DFT (r2SCAN) gives PbTiSe3 [Pm-3m] a volume of the conventional unit cell (Z = 1) of 124.7 Å³.

DFT (LDA) predicts that InBN2 [P3m1] has a volume of the conventional unit cell of 40.17 Å³, a number of atoms in the cell of 4 and a volume per atom of 10.04 Å³.

MACE-MPA-0 (machine-learned potential) gives RuO2 [Fm-3m] a volume of the conventional unit cell of 116.3 Å³, a number of atoms in the cell of 12 and a volume per atom of 9.692 Å³.

PET-OMAD-S (machine-learned potential) predicts that 4H-Ag [P63/mmc] has a volume of the conventional unit cell (4 atoms) of 66.48 Å³ and a volume per atom of 16.62 Å³.